1. LuScMn$_2$O$_6$ (space group P-3m1): GGA-PBEsol (remark: another spin order may be lower) magnetic moment 7.69 μB/formula unit
2. Er$_2$RhIr (space group P4/mmm): r²SCAN (remark: 4f moments left out) net magnetic moment per f.u. 0.00 Bohr magnetons
3. CaMn$_2$As$_2$ (space group I4/mmm): r²SCAN magnetic moment 0.00 μB/formula unit
4. MgB$_2$O$_4$ (space group I-4): r²SCAN magnetic moment 0.00 μB/formula unit
5. NaAlVO4 (space group I-4): r2SCAN+rVV10 (remark: another spin order may be lower) total magnetic moment 1.00 μB per formula unit
6. LaIrSi (space group P4/nmm): r2SCAN+rVV10 M$_{tot}$ 0.00 μB per formula unit
7. SrRuFeO6 (space group P-31c): r²SCAN (remark: another spin order may be lower) M$_{tot}$ 6.00 μB per formula unit
8. Li4Zn3In (space group P-4m2): r²SCAN total magnetic moment per formula unit 0.00 μB
9. La$_2$TiInO$_6$ (space group R-3): GGA-PBEsol (remark: another spin order may be lower) net moment 1.0 μB/formula unit
10. MnFeNi6 (space group P4/mmm): LDA total magnetic moment 9.11 μB/formula unit
11. FeTi2N3 (space group P21/m): r²SCAN total spin moment per formula unit 0.00 μB
12. V$_4$O$_5$F$_7$ (space group P1): r2SCAN+U net moment 0.00 μB/formula unit